First-principles data

Compound & Symmetry & Functional & r2SCAN E$_g$ w/ SOC [eV] \\
\hline
Rb$_2$Zn$_2$Si$_8$O$_{19}$ & C2, No. 5 & r2SCAN+SOC & 4.95 \\
PbBiSbO6 & P-31c & r2SCAN+SOC & 1.63 \\
Mo$_2$O$_4$(P$_2$O$_7$) & Pnma, No. 62 & r2SCAN+SOC & 3.10 \\
Fr$_3$PaSe$_4$ & Cmmm, No. 65 & r2SCAN+SOC & 1.05 \\
SnSiO$_3$ & P2/c, No. 13 & r2SCAN+SOC & 2.82 \\
Tl$_2$PbCl$_8$ & C2/m, No. 12 & r2SCAN+SOC & 2.14 \\
SbCl3F2 & I-4 & r2SCAN+SOC & 2.46 \\
Mo$_3$S$_7$Cl$_4$ & P2$_1$/c, No. 14 & r2SCAN+SOC & 1.94 \\
NaZn$_2$GaO$_4$ & I$\bar{4}$2m, No. 121 & r2SCAN+SOC & 2.12 \\
C$_8$H$_{24}$O$_4$P$_2$S & P4$_2$/nmc, No. 137 & r2SCAN+SOC & 4.63 \\
Cs$_3$V$_5$O$_{14}$ & P31m, No. 157 & r2SCAN+SOC & 2.38 \\
BeSnSb$_2$ & I$\bar{4}$2d, No. 122 & r2SCAN+SOC & 0.06 \\